{"formula": "GaB2NAs2", "sg": "P3m1", "xc": "HSE12", "average volume per atom [A^3/atom]": 13.0}
{"formula": "C18H12CrN3O2", "sg": "P-1", "xc": "r2SCAN+rVV10", "calculated direct band gap [eV]": 1.89}
{"formula": "RbAgScCl6", "sg": "C2", "xc": "r2SCAN+rVV10", "VBM-referenced center of mass of the occupied Cl 3p partial DOS [eV]": -2.07}
{"formula": "ScOBr", "sg": "Pmmn", "xc": "LDA", "remark": "doubtful", "harmonic mean of the directional hole effective masses [m_0]": 0.685}
{"formula": "Cu3TaSe3S", "sg": "R3m", "xc": "r2SCAN", "valence-band hole effective mass within the ab plane [m_0]": 0.87, "m_h* along c [m_0]": 0.95}
{"formula": "LiPt8Cu15", "sg": "Fmmm", "xc": "r2SCAN", "average volume per atom [A^3/atom]": 12.8}
{"formula": "SrCaSCl2", "sg": "P2/m", "xc": "r2SCAN+D3(BJ)", "volumetric mass density [g/cm3]": 2.784, "mean NN distance [angstrom]": 2.793, "a-axis length [angstrom]": 7.257, "lattice parameter b [angstrom]": 4.170, "unit cell dimension c [angstrom]": 9.441, "conventional unit cell angle β [degrees]": 105.7}
{"formula": "LiLaTe2", "sg": "R-3m", "xc": "PBEsol", "average volume per atom [A^3/atom]": 30.3}
{"formula": "MgAg2Au5", "sg": "I4/mmm", "xc": "r2SCAN", "bulk modulus B [GPa]": 127}
{"formula": "MnAl2TeO8", "sg": "Cmmm", "xc": "r2SCAN+U", "average volume per atom [A^3/atom]": 9.6}
{"formula": "2H-TaSe2", "sg": "P63/mmc", "case": "Fe substituting for Ta, 1 in 8", "xc": "HSE06", "remark": "doubtful: it includes the strain energy of another functional's geometry", "substitution energy E_sub [eV]": 2.01}
{"formula": "Li2MnBr4", "sg": "Cmmm", "xc": "r2SCAN+U", "net magnetization [μB per atom]": 0.00}